DFT results

monoclinic Fe2CoPd3 (P2/m); PET-OMat-S (machine-learned potential); formation energy from the elements -0.03 eV atom⁻¹
tetragonal In2AlNP2 (I-4m2); HSE06; formation energy from the elements -0.23 eV atom⁻¹
orthorhombic SrCa2Ga4 (Immm); r2SCAN; formation energy from the elements -0.55 eV atom⁻¹
Sc3Zr2 (C2/m); r2SCAN; formation energy from the elements 0.03 eV atom⁻¹